Computed values

1. rhombohedral Hg4ZnTe5 (#160): r²SCAN+rVV10 total solar absorptance of an opaque surface 65 %, luminous transmittance T_lum for a 10 nm thin film 36 %, spectral width of the hyperbolic regime 0.00 eV, absorptive part ε2 of the interband dielectric function averaged from 800 to 2500 nm 3.6